Task: estimate the DFT-r2SCAN result for KMo2O6 (Fm-3m).
Answer: unit-cell volume (Z = 4) 457.2 Å³

Q: What does vdW-DF2 give for Mg2Zn3O5 (R3m)?
A: The unit cell volume (hexagonal axes, 30 atoms) is 386.5 Å³.

Task: estimate the DFT (LDA) result for PtAuPb2 (P-3m1).
Answer: cell volume V 92.31 Å³ and number of formula units Z 1

Task: estimate the r²SCAN+rVV10 result for HgZn2GaAsSe3 (Pmm2).
Answer: cell volume V 191.3 Å³ and number of formula units Z 1

Task: estimate the DFT-PBEsol result for Mg4SnGe (P4/mmm).
Answer: conventional cell volume 140.6 Å³ and number of atoms in the cell 6

Task: estimate the r²SCAN+rVV10 result for PtSbPS4 (C2/m).
Answer: volume of the conventional unit cell 646.2 Å³ and number of atoms in the cell 28

Q: What does DFT-r2SCAN give for Ta3CSb (Cmcm)?
A: The unit cell volume (20 atoms) is 324.0 Å³ and the volume per atom is 16.20 Å³.

Q: What does rVV10 give for VPd3 (P63/mmc)?
A: The conventional cell volume is 120.5 Å³ and the number of atoms in the cell is 8.

Task: estimate the revTPSS result for In4P2AsSb (Pmm2).
Answer: unit cell volume 229.9 Å³ and number of atoms in the cell 8

Q: What does DFT-PBEsol give for Al2Ga2N3P (Pm)?
A: The volume of the unit cell is 103.3 Å³ and the number of atoms in the cell is 8.

Q: What does MACE-MPA-0 (machine-learned potential) give for bismuth-I?
A: The volume of the unit cell (hexagonal axes) is 221.8 Å³ and the number of atoms in the cell is 6.

Q: What does PET-OMATPES (a learned potential that was trained on r²SCAN), at its own relaxed structure and not DFT's give for B19 TiPd (Pmma)?
A: The unit cell volume (Z = 2) is 61.76 Å³ and the volume per atom is 15.44 Å³.

Task: estimate the DFT-PBEsol result for Zn3CdGe2Si2O12 (P1).
Answer: unit cell volume 182.2 Å³, number of formula units Z 1 and volume per atom 9.110 Å³

Task: estimate the DFT (LDA) result for Pt3AgIn2 (P4/mmm).
Answer: conventional cell volume (Z = 1) 98.97 Å³

Task: estimate the r²SCAN+rVV10 result for RbGe3As3 (Pnma).
Answer: unit cell volume 730.8 Å³, number of atoms in the cell 28 and volume per atom 26.10 Å³

Q: What does PET-OMAD-S+D3(BJ) (machine-learned potential) give for Ga3AlP3As (Cm)?
A: The unit-cell volume (16 atoms) is 323.4 Å³.

Q: What does revTPSS give for Ti2WVSi4 (Pmmm)?
A: The conventional cell volume is 110.3 Å³ and the number of atoms in the cell is 8.

Q: What does Stillinger-Weber (force field) give for Hg2SSe (P3m1)?
A: The unit cell volume (4 atoms) is 106.3 Å³.

Q: What does SG4 give for Ba2MgO3 (P-3m1)?
A: The unit cell volume (6 atoms) is 99.19 Å³.

Q: What does DFT-r2SCAN give for TaWMo2P4 (Amm2)?
A: The unit cell volume (Z = 2) is 236.4 Å³.

Q: What does DFT-PBEsol give for HgBa2CdO4 (P4/mmm)?
A: The cell volume V is 163.7 Å³ and the number of atoms in the cell is 8.

Q: What does DFT-r2SCAN give for jagüéite (Cu2Pd3Se4)?
A: The conventional cell volume is 320.2 Å³, the number of atoms in the cell is 18 and the volume per atom is 17.79 Å³.

Task: estimate the DFT-r2SCAN result for Na2In2Sb7As (P21/m).
Answer: unit cell volume (24 atoms) 772.3 Å³ and volume per atom 32.18 Å³

Task: estimate the r²SCAN+rVV10 result for silver tetraiodomercurate (I-42m).
Answer: cell volume 511.0 Å³ and number of atoms in the cell 14

Task: estimate the rMS-RPBEl result for Si4GeSn3 (R3).
Answer: volume of the conventional unit cell (hexagonal axes) 554.7 Å³ and number of atoms in the cell 24

Q: What does vdW-DF-cx give for LuSI (Pmmn)?
A: The volume of the conventional unit cell is 190.7 Å³, the number of formula units Z is 2 and the volume per atom is 31.78 Å³.

Q: What does DFT-r2SCAN give for Lu4RuOs (I422)?
A: The volume of the unit cell is 269.3 Å³ and the number of formula units Z is 2.

Task: estimate the r²SCAN+rVV10 result for TlScSeS (R3m).
Answer: unit-cell volume (hexagonal axes, 12 atoms) 292.0 Å³

Task: estimate the DFT-PBEsol result for MnCoB2 (Pmc21).
Answer: unit cell volume (Z = 2) 62.50 Å³

Task: estimate the PET-MAD-S 1.6 (machine-learned potential) result for GaYN2 (P4/mmm).
Answer: conventional cell volume (4 atoms) 50.21 Å³

Task: estimate the DFT-r2SCAN result for MgHfBi (P4/nmm).
Answer: unit cell volume 142.7 Å³ and number of atoms in the cell 6

Q: What does rVV10 give for CH3GeNO (Pnma)?
A: The unit cell volume is 349.3 Å³ and the number of atoms in the cell is 28.